DFT results

r²SCAN+U+rVV10 run on TiOI (Pmmn) finished: nearest-neighbour Ti–O distance = 1.97 Å, nearest-neighbour Ti–I distance = 2.78 Å